Simulation summary

crystal; symmetry; method; bulk elastic modulus [GPa]
thallium hexafluoroarsenate; No. 148; r2SCAN; 20